First-principles data

LuAlH$_6$ (R$\bar{3}$m) by DFT-PBEsol => volume of the unit cell (hexagonal axes) 187.0 Å³, number of atoms in the cell 24